Crystal, Symmetry, Theory, Result
2H-WSe2, P63/mmc, PBE0, volume of the unit cell 138.1 Å³; number of formula units Z 2; volume per atom 23.01 Å³
InWO, P-3, DFT (r2SCAN), unit cell volume 1236 Å³; number of atoms in the cell 72